{"compound": "B2 ScCu", "space_group": "Pm-3m", "system": "(110) surface", "method": "r²SCAN", "remark": "on (110), with the saddle 0.34 eV below the gas", "dissociative adsorption barrier of gas-phase NH₃ (r2SCAN) [eV]": 0.00}